| Crystal | Space group | Functional | ε_1 at 633 nm | Imaginary relative permittivity (2nk) at 633 nm |
|---|---|---|---|---|
| Y2Ni3PtGa2 | P3m1 | DFT (r2SCAN) | -5.6 | 13 |
| La2Zn2Si3 | Cmcm | DFT (r2SCAN) | -2.0 | 19 |
| Pt3Cd | Pm-3m | DFT (r2SCAN) | -11 | 21 |
| GaSn4 | C2/m | DFT (r2SCAN) | -43 | 23 |
| TmH3 | P-3c1 | DFT (r2SCAN) | 8.7 | 0.16 |
| ScRhIrAl | F-43m | DFT (r2SCAN) | -6.2 | 17 |
| Sc6Pd5Ge | Immm | DFT (r2SCAN) | -4.0 | 7.0 |
| Ag2Al | P21/m | DFT (r2SCAN) | -14 | 20 |
| Sc2TiInC | P4/mmm | DFT (r2SCAN) | 14 | 20 |
| Y3Pt2Zn9 | Immm | DFT (r2SCAN) | -8.8 | 16 |
| Pt6AlSn | P4/mmm | DFT (r2SCAN) | 6.3 | 41 |
| Sc6RhSe2 | P-62m | DFT (r2SCAN) | -3.4 | 15 |
| Mg3InSn2 | C2/c | DFT (r2SCAN) | -19 | 35 |
| CaMgGa2Al2 | P-3m1 | DFT (r2SCAN) | -6.8 | 27 |
| Zr6ZnIn | Pm-3 | DFT (r2SCAN) | -10 | 25 |
| HfZrPd | P4/nmm | DFT (r2SCAN) | -5.3 | 30 |